1. rhombohedral Na2TeBr6 (R-3): r2SCAN+rVV10 distance to the convex hull 0.0 meV atom⁻¹, cohesive energy of the solid 2.54 eV per atom, theoretical density 3.94 g/cc, formation energy per atom including spin-orbit coupling -1.017 eV per atom
2. tetragonal Ca2Pd2Pt2As3 (I-4m2): DFT-r2SCAN D(E_F) with spin-orbit interaction 0.36 per eV per atom
3. tetragonal PtAu4Zn5 (P4/mmm): DFT-r2SCAN absorption cross section per unit volume of a small sphere in water from 400 to 700 nm 21 μm²/μm³, absorption cross section per unit volume of a small sphere in water from 700 to 1350 nm 1.3 μm²/μm³
4. orthorhombic Cu3PS4 (Pmn21), As substituting for S, 4b site (0.24, 0.67, 0.62), under growth conditions most favorable to the defect: r2SCAN with HSE06 band edges formation energy with the Fermi level at midgap 0.76 eV
5. tetragonal HfTiMoCu (P4mm): TM formation energy from the elements -0.11 eV per atom
6. CaLa2HfP4 (P2/m): DFT-r2SCAN Ca-3d N(E_F) per eV per Ca atom 0.033, La-5d N(E_F) per eV per La atom 0.10, La-4f N(E_F) per eV per La atom 0.029, Hf-5d N(E_F) per eV per Hf atom 0.14, P-3p N(E_F) per eV per P atom 0.11
7. tetragonal CaScSn6 (P4/mmm), recoil-free γ-ray resonance absorption by tin-119: DFT-r2SCAN average isomer shift relative to CaSnO3 or SnO2 2.53 mm/s
8. cubic AgCr4SnSe8 (F-43m): DFT-r2SCAN phonon free energy at 50 K 29 meV atom⁻¹, phonon free energy at 100 K 25 meV atom⁻¹, phonon free energy at 200 K 5 meV atom⁻¹, phonon free energy at 298 K -26 meV atom⁻¹, phonon free energy at 600 K -165 meV atom⁻¹, phonon free energy at 1000 K -408 meV atom⁻¹
9. orthorhombic Ca4Bi2O (Pnma): HSE06 with spin-orbit coupling E_g,dir − E_g (HSE06+SOC) 0.00 eV, HSE06 band gap reduction due to spin-orbit coupling 0.47 eV
10. InGeSe3 (P-31m): r2SCAN, on the structure from HSE06 high-frequency dielectric constant calculated with r2SCAN 6.87
11. Ge4Si11C (Pm), neutral Si vacancy (site 3 of 11), 32-atom cell: DFT-r2SCAN near-Fermi-level density of states (DOS, window half-width ≈ 0.4 eV) 0.086 states/eV per atom
12. cubic Na6(SO4)2ClF (Fm-3m): DFT-r2SCAN (remark: without LO-TO splitting) highest phonon wavenumber at q = 0 (without LO–TO splitting) 1129 cm⁻¹
13. tetragonal LaNiSi (I41md): DFT-r2SCAN phonon free energy at 50 K 30 meV atom⁻¹, phonon free energy at 100 K 26 meV atom⁻¹, phonon free energy at 200 K 5 meV atom⁻¹, phonon free energy at 298 K -26 meV atom⁻¹, phonon free energy at 600 K -164 meV atom⁻¹, phonon free energy at 1000 K -407 meV atom⁻¹
14. cubic Ge3P4 (P-43m): DFT-r2SCAN mean force-constant self-term for Ge 198 N/m, mean force-constant self-term for P 161 N/m
15. tetragonal RbPbInCl4 (I4mm): r2SCAN+rVV10 conduction-band effective mass 1.10 mₑ
16. triclinic NiInHfS3 (P-1): DFT-r2SCAN formation energy from the elements -1.07 eV per atom